DFT results

| compound | space group | method | result |
|---|---|---|---|
| SrNiAuP | P4/nmm | DFT (r2SCAN) | intraband plasma frequency 4.52 eV; Fermi-surface rms average of vF 5.71 ×10⁵ m/s; ρ0λ product 15.5 ×10⁻¹⁶ Ω m²; lowest Drude plasma frequency 1.57 eV; highest plasma frequency ωp in any direction 5.43 eV; product of bulk resistivity and mean free path (ρ0λ) along the optimal axis 11.1 ×10⁻¹⁶ Ω m² |
| film of orthorhombic GaO2H(100) on monoclinic gallium oxide (100), coincidence cell 2 | - | r2SCAN+rVV10 | work of separation 0.722 J m⁻²; shortest film–substrate distance 1.95 Å; interface dipole -0.0750 eV |